Computed values

[r2SCAN+rVV10] InAuMgSe2 (P-3m1): unit cell volume (Z = 16) = 1890 Å³
[PET-OMAD-S (machine-learned potential)] Sn2Pb4Te3Se3 (C2/m): unit cell volume = 722.2 Å³, number of formula units Z = 2
[DFT-LDA] zinc blende magnesium telluride: unit cell volume (8 atoms) = 260.0 Å³, volume per atom = 32.49 Å³
[r²SCAN] WYN3 (P2_1/m): unit cell volume = 156.5 Å³, number of atoms in the cell = 10
[r²SCAN] In2PdBa3 (C2/c): unit cell volume (Z = 4) = 913.4 Å³
[AM05] Sc3IrCu2Al3 (P-62m): unit cell volume (Z = 1) = 150.7 Å³
[r2SCAN+U] V4NaO8 (Cm): unit cell volume (26 atoms) = 289.1 Å³, volume per atom = 11.12 Å³
[PET-OMat-S (machine-learned potential)] Hf2ZrCr2N5 (I4/mmm): unit cell volume (20 atoms) = 218.2 Å³
[r²SCAN] BeMo2CN2 (R3m): unit cell volume (hexagonal axes, Z = 3) = 168.3 Å³
[r2SCAN+rVV10] CdTeO4 (P21/c): unit cell volume = 148.8 Å³, number of atoms in the cell = 12
[PW91] ZrSi2O6 (C222): unit cell volume (18 atoms) = 315.1 Å³
[GGA-PBEsol] Ba5Se4Te (Immm): unit cell volume (20 atoms) = 734.0 Å³
[r2SCAN+rVV10] IrPtBr7 (P-1): unit cell volume (18 atoms) = 482.9 Å³, volume per atom = 26.83 Å³
[r2SCAN+U] Ca2CrTaO6 (I4/m): unit cell volume (Z = 2) = 231.0 Å³, volume per atom = 11.55 Å³
[r2SCAN+rVV10] HgCuBiS3 (Pc): unit cell volume (Z = 2) = 266.3 Å³
[r²SCAN] Zr30In4BCBi18 (Pmc2_1): unit cell volume (108 atoms) = 2435 Å³
[r²SCAN] magnesium dithiocyanate (Mg(SCN)2) (P2_1/c): unit cell volume = 239.7 Å³, number of atoms in the cell = 14
[GGA-PBEsol] Pt7Co2Fe3 (P-4m2): unit cell volume (12 atoms) = 162.8 Å³
[r²SCAN] PtPdFe4B4 (P4/m): unit cell volume = 98.67 Å³, number of atoms in the cell = 10
[r²SCAN] Zr5B2Te (I4/mcm): unit cell volume (Z = 4) = 576.3 Å³
[r2SCAN+rVV10] SnBaAg2Te4 (I-42m): unit cell volume = 534.1 Å³, number of formula units Z = 2
[r²SCAN] Mg2AsN3 (Imm2): unit cell volume = 144.6 Å³, number of atoms in the cell = 12
[r²SCAN] RuBiO4 (Pna2_1): unit cell volume (24 atoms) = 303.8 Å³
[PBE+D3(BJ)] 1T-titanium(IV) selenide (P-3m1): unit cell volume (Z = 1) = 61.49 Å³